SrGeS2 [P21/m] (compare: mixture) was studied in DFT (LDA), where its calculated LDA band gap equals 0.44 eV.